When intermetallic Cs₂ZnSn₄ (#5) is calculated with DFT-PBE, the ρ is 4.00 g cm⁻³ and the cohesive energy (E_coh) is 2.37 eV/atom.
We ran DFT-r2SCAN on Cl1 In1 Se1 (#160) and found that its conduction-band effective mass is 0.49 m0.
We ran DFT-r2SCAN on ThPtP (P-6m2) and found that its V/N is 20 Å³ per atom.
When Ba1 Br1 H1 S1 (#160) is calculated with r2SCAN+rVV10 (remark: without LO-TO splitting), the ω_max(Γ) is 2749 cm⁻¹.
When LiPtGa2 (Fm-3m) is calculated with PBEsol with the coupling to phonons, the linear specific heat coefficient is 2.94 mJ/(mol K²).
When F1 Li5 O3 (#156) is calculated with r2SCANh, the theoretical band gap is 4.8 eV.
When Ge1 In1 K1 Te4 (#82) is calculated with r2SCAN+rVV10, the heat of formation is -0.5 eV/atom.
When the rubidium lead fluoride Rb₂PbF₆ (#164) is calculated with DFT-r2SCAN, the ρ is 5.20 g cm⁻³, the formation energy with respect to competing phases is -56 meV per atom and the cohesive energy (E_coh) is 3.70 eV/atom.